At the MACE-MPA-0 (machine-learned potential) level, Ba<sub>4</sub>YSbSe<sub>8</sub> (space group Cmmm, no. 65) shows a volume of the conventional unit cell (28 atoms) of 979.7 Å³ and a volume per atom of 34.99 Å³.
At the r²SCAN level, potassium barium bismuth oxide (KBa<sub>3</sub>BiO<sub>6</sub>) (space group R-3c, no. 167) shows a volume of the conventional unit cell (hexagonal axes) of 1195 Å³ and a number of atoms in the cell of 66.
According to GGA-PBE, thorium antimonide (Th<sub>3</sub>Sb) (space group Pm-3m, no. 221) has a volume of the conventional unit cell (Z = 1) of 119.0 Å³.
According to PET-MAD-S 1.6 (machine-learned potential), Al2B4As3Sb3 (space group P3m1) has a volume of the conventional unit cell of 227.2 Å³ and a number of formula units Z of 1.